Computed values

Calculations on the Sr-Ni-Rh-Sn compound SrNiRhSn2 in P4/nmm with DFT (r2SCAN) yield a unit cell volume (10 atoms) of 212.6 Å³.
Calculations on the Ta-Pb compound Ta3Pb in P4/mmm with r²SCAN+SOC yield a unit cell volume of 76.67 Å³ and a number of atoms in the cell of 4.